crystal	space group	functional	static refractive index n(0)	ε_inf	index of refraction n for 589 nm light	Δn(λ → ∞)	birefringence at a wavelength of 589 nm	Abbe no.
MgRb2Br4	P2_1/m, #11	r2SCAN+rVV10 shifted to the HSE06 gap	1.66	2.75	1.68	0.012	0.012	38